First-principles data

Mo<sub>12</sub>Ga<sub>2</sub>AlSi in No. 47 by DFT (r2SCAN) -> resistivity times mean free path along worst axis 15.7 ×10⁻¹⁶ Ω m²
ZrTiO<sub>4</sub> in No. 13 by DFT (r2SCAN) -> elastic constant (C46) -2.6 GPa